Calculated properties

| Compound | Space group | Theory | Result |
|---|---|---|---|
| CrTi5 | Cmmm | vdW-DF3-opt1 | cell volume V 187.7 Å³; number of atoms in the cell 12 |
| Pd2VNb | P4/mmm | HSE06 | cell volume (Z = 1) 59.45 Å³ |